Computed values

formula	space group	method	result
Ca2ScMoO6	C2/m, monoclinic	HSE	sizes of the largest moments within atomic spheres (Mo) 0.50 μB
Cs2KMoCl6	Fm-3m, cubic	HSE	sizes of the largest moments within atomic spheres (Mo) 2.10 μB
Ag2PbMnF8	P2/m, monoclinic	HSE	sizes of the largest moments within atomic spheres (Mn) 2.58 μB
SrFeCmHfO6	F-43m, cubic	HSE	sizes of the largest moments within atomic spheres (Cm) 6.80 μB; sizes of the largest moments within atomic spheres (Fe) 4.03 μB